{"compound": "Ni2CuIn", "space_group": "P4/mmm, No. 123", "method": "r2SCAN meta-GGA", "basal-plane ρe-ph at 300 K [μΩ·cm]": 10.37, "c-axis ρe-ph at 300 K [μΩ·cm]": 5.029, "electron-phonon coupling constant λ": 0.124, "electronic mean free path at T = 300 K [nm]": 21.24}
{"compound": "HfS3", "space_group": "P21/m", "system": "As on S's site, site 2e at 0.03 0.25 0.83", "method": "HSE06 hybrid DFT", "(+3/+2) charge transition level above the VBM [eV]": 0.31, "(+3/+2) charge transition level below the CBM [eV]": 1.67, "(+2/+1) charge transition level above the VBM [eV]": 0.47, "(+2/+1) charge transition level below the CBM [eV]": 1.51, "(+1/0) charge transition level above the VBM [eV]": 1.12, "donor ionization energy (+1/0) [eV]": 0.85}
{"compound": "LiSe8", "space_group": "Cm, No. 8", "method": "DFT (PBEsol)", "E_form [eV/atom]": 0.0}
{"compound": "Na4CuP2", "space_group": "R-3m, No. 166", "method": "MACE-MPA-0 (machine-learned potential)", "shear modulus (VRH average) [GPa]": 12.21, "Young's modulus (Voigt–Reuss–Hill average) [GPa]": 32.67, "elastic constant C11 [GPa]": 64.15, "elastic constant C12 [GPa]": 21.63, "elastic constant C13 [GPa]": 16.13, "elastic constant C33 [GPa]": 65.59}